- Mg2Hf3Ag2 (space group Cmmm): DFT-r2SCAN hyperbolic bandwidth 0.00 eV, mean imaginary part of the interband dielectric function from 800 to 2500 nm 42
- Mn2Si (space group Pnma): DFT-r2SCAN fractional change in magnetic moment per fractional change in volume 1.00, bulk modulus (K) 140 GPa
- Zr3N4 (space group R-3m), (11-20) surface, 5.1 Å film: HISS surface electron affinity χ 1.96 eV
- Sr2Zn3(PO4)2(TeO3)2 (space group P21/c): DFT-r2SCAN stiffness matrix element C44 26.6 GPa, stiffness matrix element C55 36.5 GPa, stiffness matrix element C66 47.8 GPa, stiffness matrix element C15 -5.6 GPa, stiffness matrix element C25 -6.3 GPa, stiffness matrix element C35 -3.9 GPa